DFT results

Calculations on Pb4Ti3TeO13 (R3m) with r²SCAN yield an E_hull of 0.0 meV/atom, a cohesive energy per atom of 5.25 eV atom⁻¹, a mass density of 7.81 g/cm^3 and an E_form (SOC) of -2.114 eV atom⁻¹.
With r²SCAN+rVV10, we obtain for Rb2CeAcSe4 (P2/m) an E_hull of 6 meV/atom, a cohesive energy per atom of 4.63 eV atom⁻¹, a mass density of 5.15 g/cm^3 and an E_form (SOC) of -2.047 eV atom⁻¹.
Calculations on CaFeF6 (P-1) with r²SCAN+U yield an E_hull of 30 meV/atom and a mass density of 3.16 g/cm^3.
With r²SCAN+U, we obtain for farringtonite-type cobalt orthophosphate an E_hull of 0.0 meV/atom and a mass density of 3.80 g/cm^3. Measurements on it find a density of 3.8 g/cm³ (monoclinic).
Calculations on Tl2AgNpS4 (P2/m) with r²SCAN yield an E_hull of 84 meV/atom, a cohesive energy per atom of 3.77 eV atom⁻¹ and a mass density of 7.45 g/cm^3.
Calculations on In3SnI5 (C2/c) with r²SCAN+rVV10 yield an E_hull of 8 meV/atom, a cohesive energy per atom of 2.59 eV atom⁻¹, a mass density of 5.42 g/cm^3 and an E_form (SOC) of -0.496 eV atom⁻¹.
Calculations on SrZnPBr (R-3m) with r²SCAN+rVV10 yield an E_hull of 59 meV/atom, a cohesive energy per atom of 3.54 eV atom⁻¹ and a mass density of 4.28 g/cm^3.
Calculations on CH3N5OZn (Pbcm) with r²SCAN+rVV10 yield an E_hull of 152 meV/atom, a cohesive energy per atom of 4.24 eV atom⁻¹ and a mass density of 2.62 g/cm^3.
Calculations on Sr3CuTa2O9 (C2/m) with r²SCAN yield an E_hull of 17 meV/atom, a cohesive energy per atom of 6.34 eV atom⁻¹, a mass density of 7.16 g/cm^3 and an E_form (SOC) of -2.955 eV atom⁻¹.
Calculations on CaMg14CoO16 (Pmmm) with r²SCAN+U yield an E_hull of 37 meV/atom and a mass density of 3.74 g/cm^3.
With r²SCAN+rVV10, we obtain for Pb7Bi4Se13 (C2/m) an E_hull of 6 meV/atom, a cohesive energy per atom of 3.36 eV atom⁻¹, a mass density of 7.87 g/cm^3 and an E_form (SOC) of -0.462 eV atom⁻¹. When it is measured, the density is 7.96 g/cm³ (monoclinic, single crystal, 298 K, calculated from X-ray cell, X-ray diffraction).
With r²SCAN, we obtain for CaAlGeF (P4/nmm) an E_hull of 42 meV/atom, a cohesive energy per atom of 4.46 eV atom⁻¹ and a mass density of 3.67 g/cm^3.
Calculations on NaPtIrO4 (Imma) with r²SCAN yield an E_hull of 99 meV/atom, a cohesive energy per atom of 4.58 eV atom⁻¹, a mass density of 8.89 g/cm^3 and an E_form (SOC) of -0.993 eV atom⁻¹.
With r²SCAN+U+rVV10, we obtain for V(SO4)2 (vanadium disulfate) (C2/m) an E_hull of 70 meV/atom and a mass density of 2.95 g/cm^3.
Calculations on CsAg2TaTe4 (Ama2) with r²SCAN+rVV10 yield an E_hull of 0.0 meV/atom, a cohesive energy per atom of 3.70 eV atom⁻¹, a mass density of 6.09 g/cm^3 and an E_form (SOC) of -0.516 eV atom⁻¹.
Calculations on Sr3Mg2Cu2P4 (P-3m1) with r²SCAN yield an E_hull of 11 meV/atom, a cohesive energy per atom of 3.78 eV atom⁻¹ and a mass density of 3.90 g/cm^3.
With r²SCAN+rVV10, we obtain for Cs4SrSn3Br12 (Im-3m) an E_hull of 28 meV/atom, a cohesive energy per atom of 3.23 eV atom⁻¹, a mass density of 4.07 g/cm^3 and an E_form (SOC) of -1.559 eV atom⁻¹.
Calculations on LiTlTcCl6 (P-31c) with r²SCAN+rVV10 yield an E_hull of 57 meV/atom, a cohesive energy per atom of 3.40 eV atom⁻¹, a mass density of 3.60 g/cm^3 and an E_form (SOC) of -1.321 eV atom⁻¹.
Calculations on ordered K3.5Na0.5ZnO3 (P-1) with r²SCAN yield an E_hull of 0.0 meV/atom, a cohesive energy per atom of 3.10 eV atom⁻¹ and a mass density of 2.92 g/cm^3.
Calculations on Cs2SnBr4Cl2 (C2/m) with r²SCAN+rVV10 yield an E_hull of 35 meV/atom, a cohesive energy per atom of 3.07 eV atom⁻¹, a mass density of 4.30 g/cm^3 and an E_form (SOC) of -1.562 eV atom⁻¹.
With r²SCAN+U+rVV10, we obtain for TlSrMnI5 (C2/c) an E_hull of 77 meV/atom, a mass density of 4.60 g/cm^3 and an E_form (SOC) of -1.123 eV atom⁻¹.
With r²SCAN+U, we obtain for Ba4Mn3PuO12 (C2/m) an E_hull of 0.0 meV/atom, a mass density of 6.84 g/cm^3 and an E_form (SOC) of -2.795 eV atom⁻¹.
Calculations on elpasolite-type (NH4)2NaInF6 with r²SCAN yield an E_hull of 7 meV/atom, a cohesive energy per atom of 3.65 eV atom⁻¹ and a mass density of 3.04 g/cm^3.
With r²SCAN, we obtain for AlCr2VS6 (R3) an E_hull of 49 meV/atom, a cohesive energy per atom of 4.40 eV atom⁻¹ and a mass density of 3.60 g/cm^3.